First-principles data

Ba2Sn2As2P (C2/m) by r²SCAN+rVV10 -> energy above the convex hull 81 meV atom⁻¹, atomization energy per atom 3.80 eV/atom, N(E$_F$) 0.17 per eV per atom, Sommerfeld parameter γ from the bare DOS at E$_F$ 2.80 mJ/(mol K²), ρ$_{calc}$ 5.59 g/cm3, DFT+SOC formation energy -0.796 eV/atom
CoRuGa$_2$ (P4/mmm) by DFT-r2SCAN -> energy above the convex hull 74 meV atom⁻¹, atomization energy per atom 4.43 eV/atom, N(E$_F$) 0.43 per eV per atom, Sommerfeld parameter γ from the bare DOS at E$_F$ 4.08 mJ/(mol K²), ρ$_{calc}$ 9.81 g/cm3
Cd(OH)2 (P-3m1) by r²SCAN+rVV10 -> heat capacity C$_v$ at 50 K 15.5 J/(mol K), heat capacity C$_v$ at 100 K 35.5 J/(mol K), heat capacity C$_v$ at 200 K 66.5 J/(mol K), heat capacity C$_v$ at 298 K 82.0 J/(mol K), heat capacity C$_v$ at 600 K 99.5 J/(mol K), heat capacity C$_v$ at 1000 K 107.0 J/(mol K)
Sr$_2$CaNbO$_6$ (C2/m) by DFT-r2SCAN -> energy above the convex hull 109 meV atom⁻¹, atomization energy per atom 5.87 eV/atom, N(E$_F$) 0.60 per eV per atom, Sommerfeld parameter γ from the bare DOS at E$_F$ 14.2 mJ/(mol K²), ρ$_{calc}$ 4.66 g/cm3
Mn$_8$Si (I4/mmm) by PBEsol+DMFT -> electronic heat capacity coefficient 50.787 mJ/(mol K²)
BaTh(PO₄)₂ (#15) by DFT-r2SCAN -> heat capacity C$_v$ at 50 K 47 J/(mol K), heat capacity C$_v$ at 100 K 98 J/(mol K), heat capacity C$_v$ at 200 K 163 J/(mol K), heat capacity C$_v$ at 298 K 204 J/(mol K), heat capacity C$_v$ at 600 K 262 J/(mol K), heat capacity C$_v$ at 1000 K 284 J/(mol K)
TlSc$_3$N$_2$ (P6$_3$/mmc) by DFT-r2SCAN -> energy above the convex hull 1 meV atom⁻¹, atomization energy per atom 5.55 eV/atom, N(E$_F$) 0.31 per eV per atom, Sommerfeld parameter γ from the bare DOS at E$_F$ 4.38 mJ/(mol K²), ρ$_{calc}$ 6.68 g/cm3, DFT+SOC formation energy -1.608 eV/atom
B2 MnNi (Pm$\bar{3}$m) by DFT-r2SCAN -> energy above the convex hull 0.0 meV atom⁻¹, atomization energy per atom 4.23 eV/atom, N(E$_F$) 0.51 per eV per atom, Sommerfeld parameter γ from the bare DOS at E$_F$ 2.38 mJ/(mol K²), ρ$_{calc}$ 7.57 g/cm3; vs experiment: MnNi (L1_0, P4/mmm): Sommerfeld coefficient = 0.62 mJ/(mol K²) (low-temperature specific heat)
GaRhS$_3$ (Pnma) by DFT-r2SCAN -> vibrational entropy at 50 K 9.5 J/(mol K), vibrational entropy at 100 K 33.5 J/(mol K), vibrational entropy at 200 K 85.0 J/(mol K), vibrational entropy at 298 K 125.5 J/(mol K), vibrational entropy at 600 K 206.5 J/(mol K), vibrational entropy at 1000 K 269.0 J/(mol K)
V$_3$PtN (Pm$\bar{3}$m) by DFT-r2SCAN -> lowest ω$_{opt}$(Γ) (< 0 if imaginary) 148.4 cm^-1, direction-averaged CLTE at 300 K 7.289 ppm/°C, Grüneisen parameter at 300 K 1.985, C$_p$ at 300 K 108.20 J/(mol K), entropy at 298.15 K 133.00 J/(mol K)
amorphous As13Se48Te39 by r²SCAN+rVV10 (remark: a learned potential made the glass) -> S$_{vib}$(300 K) 5.63 k_B per atom, ZPVE 21.1 meV atom⁻¹
Nb2SiSb3 (P-4m2) by PBEsol+DMFT -> electronic heat capacity coefficient 4.908 mJ/(mol K²)